BaSiN2 [No. 64], boron atom occupying a silicon lattice site
functional: derived from HSE06, and from the study of a defect (r²SCAN, against HSE06's band edges)
depth of the dopant acceptor level from the nearest band edge: 0.85 eV

PbCd3Si2O9 [No. 14], sodium atom occupying a cadmium lattice site
functional: derived from HSE06, and from the study of a defect (r²SCAN, against HSE06's band edges, with one trapped carrier's self-interaction removed)
depth of the dopant acceptor level from the nearest band edge: 1.13 eV

CuNbO3 [No. 12], nitrogen atom occupying an oxygen lattice site
functional: derived from HSE06, and from the study of a defect (r²SCAN, against HSE06's band edges, with one trapped carrier's self-interaction removed)
depth of the dopant acceptor level from the nearest band edge: 0.42 eV